Experimental results

## VB2 (C32 (AlB2 type), P6/mmm, 3 atoms per cell)
Measured results
volume of the unit cell: 23.78 Å³, or 7.93 Å³ per atom